Simulation summary

YAl3B3O12H3 (space group R3) by r2SCAN, static, by perturbation theory → largest static d for like polarisations 2.51 pm/V, powder-averaged static d 1.74 pm/V
NbTlI3Br2Cl (space group P1) by r2SCAN, static, by perturbation theory → largest static d for like polarisations 166.71 pm/V, powder-averaged static d 86.52 pm/V